Computed values

crystal & symmetry & theory & result \\
\hline
Ni(NH$_{3}$)$_{2}$Cl$_{2}$ & C2/m & r2SCAN+U+rVV10 & maximum spin moment within an atomic sphere 1.65 μB \\
V$_{3}$Ni$_{4}$Pt & I4/mmm & r²SCAN & maximum spin moment within an atomic sphere 0.92 μB \\
V4Rh3Pt2 & C2/m & r²SCAN & maximum spin moment within an atomic sphere 1.12 μB \\
CoMoPoO$_{6}$ & P2$_{1}$2$_{1}$2 & r2SCAN+U+rVV10 & maximum spin moment within an atomic sphere 2.61 μB; average spin splitting in the highest 1 eV of occupied states 0.032 eV; average spin splitting in the lowest 1 eV of unoccupied states 0.014 eV; total energy of the lowest non-AM ordering minus that of the lowest AM ordering 0.0 meV per magnetic atom \\
Sc$_{2}$MoFe$_{5}$B$_{2}$ & P4/mbm & r²SCAN & maximum spin moment within an atomic sphere 2.32 μB; total energy of the lowest non-AM ordering minus that of the lowest AM ordering -55 meV per magnetic atom \\
MnTi$_{3}$S$_{8}$ & R$\bar{3}$m & r2SCAN+rVV10 & maximum spin moment within an atomic sphere 2.92 μB \\
Cs2NaMoCl6 double perovskite & Fm-3m & r2SCAN+U+rVV10 & maximum spin moment within an atomic sphere 2.15 μB \\
L21 UNi$_{2}$In & - & r²SCAN & maximum spin moment within an atomic sphere 1.93 μB \\
Sc3In2Ga & P4/mmm & r²SCAN & maximum spin moment within an atomic sphere 0.43 μB \\